{"compound": "orthorhombic intermetallic SrAu2Zn5", "space_group": "Immm", "method": "r2SCAN meta-GGA", "plasma frequency [eV]": 5.97, "rms Fermi velocity [×10⁵ m/s]": 8.19, "resistivity times mean free path [×10⁻¹⁶ Ω m²]": 11.9, "lowest plasma frequency [eV]": 5.35, "highest plasma frequency [eV]": 6.35, "resistivity times mean free path along best axis [×10⁻¹⁶ Ω m²]": 10.4}
{"compound": "monoclinic bismuth palladium indium sulfide BiPdIn2S6", "space_group": "P2_1/m", "method": "r2SCAN+rVV10", "field gradient Vzz (Bi) [×10²¹ V/m²]": -25.7, "field gradient's asymmetry (Bi)": 0.43, "quadrupole coupling size (Bi) [MHz]": 262, "highest NQR line (Bi) [MHz]": 43.0}
{"compound": "Co5RhAl6", "space_group": "Cmmm", "method": "r2SCAN meta-GGA", "remark": "metallic, and in good metals electrons carry most of the heat", "bulk over shear modulus": 1.38, "longitudinal sound speed [km/s]": 7.27, "transverse sound speed [km/s]": 4.41, "mean sound speed [km/s]": 4.87, "Debye temperature [K]": 638, "minimum lattice thermal conductivity [W/(m K)]": 1.7}
{"compound": "hexagonal Ba(BF4)(PF6)", "space_group": "P-62m", "system": "neutral F monovacancy, 3f site (0.41, 0, 0), under F-rich conditions", "method": "r2SCAN meta-GGA", "formation energy [eV]": 5.2}
{"compound": "orthorhombic zinc cobalt iron oxide Zn3Co2Fe12O24", "space_group": "Imm2", "method": "r2SCAN+U shifted to the HSE06 gap", "refractive index at 589 nm (along a)": 2.91, "refractive index at 589 nm (along b)": 3.39, "refractive index at 589 nm (along c)": 2.66}
{"compound": "trigonal KTiIO6", "space_group": "P312", "method": "r2SCAN meta-GGA", "field gradient Vzz (K) [×10²¹ V/m²]": -1.92, "field gradient's asymmetry (K)": 0.00, "quadrupole coupling size (K) [MHz]": 2.80, "highest NQR line (K) [MHz]": 1.40, "field gradient Vzz (Ti) [×10²¹ V/m²]": 2.13, "field gradient's asymmetry (Ti)": 0.00}
{"compound": "monoclinic calcium molybdenum oxide Ca2MoO5", "space_group": "C2", "method": "r2SCAN meta-GGA", "remark": "signs depend on the cell's orientation", "second-harmonic coefficient (d22) [pm/V]": 4.26, "second-harmonic coefficient (d16) [pm/V]": -1.74, "second-harmonic coefficient (d23) [pm/V]": -1.71, "second-harmonic coefficient (d14) [pm/V]": 0.31}
{"compound": "orthorhombic thorium cobalt carbide ThCoC2", "space_group": "Amm2", "method": "r2SCAN meta-GGA", "states at Fermi level with spin-orbit coupling [per eV per atom]": 0.48}